Calculated properties

When orthorhombic Sn5La2 (space group Cmmm, orthorhombic) is calculated with r2SCAN+rVV10, the volume of the unit cell (28 atoms) is 784.3 Å³.
When orthorhombic Au2Pd3H (space group Imm2, orthorhombic) is calculated with r²SCAN, the volume of the unit cell is 167.6 Å³ and the number of formula units Z is 2.
When tetragonal Ga3CuAs2Se2 (space group P-4m2, tetragonal) is calculated with GGA-PBEsol, the volume of the unit cell is 177.4 Å³ and the number of formula units Z is 1.
When monoclinic KH2F6B (space group C2, monoclinic) is calculated with GGA-PBE, the volume of the unit cell is 285.2 Å³ and the number of atoms in the cell is 20.
When hexagonal PbTh2C (space group P6_3/mmc, hexagonal) is calculated with r²SCAN, the volume of the unit cell is 205.3 Å³ and the number of atoms in the cell is 8.
When rhombohedral Zn4Hg3S3Te4 (space group R3m, rhombohedral) is calculated with GGA-PBEsol, the volume of the unit cell (hexagonal axes, 42 atoms) is 1124 Å³.
We ran GGA-PBEsol on Bi2RuTiO6 (space group C2/m) and found that its volume of the unit cell (20 atoms) is 245.6 Å³ and its volume per atom is 12.28 Å³.
When monoclinic Mo3ZrN4 (space group P2/m, monoclinic) is calculated with GGA-PBE, the volume of the unit cell (8 atoms) is 84.85 Å³.
We ran r²SCAN on LiCaRu4As4 (space group P4mm) and found that its volume of the unit cell is 173.8 Å³, its number of formula units Z is 1 and its volume per atom is 17.38 Å³.
We ran r²SCAN on hexagonal Sc3Si5 (space group P-62m, hexagonal) and found that its volume of the unit cell is 133.6 Å³ and its number of atoms in the cell is 8.
We ran PET-OMat-S (machine-learned potential) on rhombohedral CaSrTe2 (space group R-3m, rhombohedral) and found that its volume of the unit cell (hexagonal axes) is 424.0 Å³ and its number of atoms in the cell is 12.
When trigonal Cu3IBr2 (space group P-3m1, trigonal) is calculated with r²SCAN, the volume of the unit cell (Z = 1) is 123.6 Å³.
We ran r2SCAN+D4 on monoclinic Cu2Ba4O3S3 (space group Cm, monoclinic) and found that its volume of the unit cell is 519.0 Å³, its number of atoms in the cell is 24 and its volume per atom is 21.63 Å³.
We ran PET-OMat-S (machine-learned potential) on NiAs-type AlP (space group P6_3/mmc, hexagonal) and found that its volume of the unit cell is 64.67 Å³ and its number of atoms in the cell is 4.
We ran GGA-PBEsol on Mg3Al2S5Se (space group R3) and found that its volume of the unit cell (hexagonal axes) is 767.1 Å³ and its number of formula units Z is 3.
We ran r2SCAN+rVV10 on monoclinic FePTe3 (space group C2/m, monoclinic) (remark: doubtful: it relaxed to a cell whose proportions differ from the given one's by over 8%) and found that its volume of the unit cell is 505.2 Å³ and its number of atoms in the cell is 20.
When cubic Si5Ge3 (space group P-43m, cubic) is calculated with GGA-PBE, the volume of the unit cell is 172.4 Å³ and the number of formula units Z is 1.
When monoclinic Sb5O7I (space group P2_1/c, monoclinic) is calculated with HSE06+D3, the volume of the unit cell (52 atoms) is 949.5 Å³ and the volume per atom is 18.26 Å³.
When orthorhombic Sn5PbLa2 (space group Pmmm, orthorhombic) is calculated with PET-OMat-S (machine-learned potential), the volume of the unit cell (8 atoms) is 227.4 Å³.
When tetragonal Ga2Mg6Ca (space group P4/mmm, tetragonal) is calculated with r²SCAN, the volume of the unit cell is 204.2 Å³ and the number of atoms in the cell is 9.
When Rb2AgCuCl6 (space group I4/mmm) is calculated with HSEsol, the volume of the unit cell (20 atoms) is 505.6 Å³ and the volume per atom is 25.28 Å³.
When monoclinic FeZnO2 (space group C2/m, monoclinic) is calculated with r2SCAN+U, the volume of the unit cell (Z = 2) is 80.32 Å³.
We ran GGA-PBEsol on orthorhombic Pd3Na2Se4 (space group Fddd, orthorhombic) and found that its volume of the unit cell (72 atoms) is 1580 Å³.
We ran RPBE on Ti (space group Im-3m) and found that its volume of the unit cell (2 atoms) is 35.67 Å³.
We ran r²SCAN on BaSrBr4 (space group P21/m) and found that its volume of the unit cell is 394.0 Å³ and its number of formula units Z is 2.
When Ti2WB2C2 (space group P-6m2) is calculated with r²SCAN, the volume of the unit cell is 66.50 Å³ and the number of formula units Z is 1.
When Pr2Pt3Si5 (space group Ibam) is calculated with r²SCAN, the volume of the unit cell (40 atoms) is 710.8 Å³ and the volume per atom is 17.77 Å³.
We ran r²SCAN on Ca4Rh3 (space group C2/c) and found that its volume of the unit cell (Z = 4) is 685.2 Å³.
When monoclinic Pt7PdGe4Si4 (space group Cm, monoclinic) is calculated with LDA, the volume of the unit cell (32 atoms) is 486.6 Å³.
When Ge2Ga2O5 (space group P-3m1) is calculated with rVV10, the volume of the unit cell (Z = 1) is 109.8 Å³ and the volume per atom is 12.20 Å³.
When monoclinic K2Te5 (space group C2/m, monoclinic) is calculated with r2SCAN+rVV10, the volume of the unit cell (14 atoms) is 512.7 Å³ and the volume per atom is 36.62 Å³.
We ran HSE on rhombohedral Hg3ZnS4 (space group R3m, rhombohedral) and found that its volume of the unit cell (hexagonal axes) is 587.6 Å³ and its number of formula units Z is 3.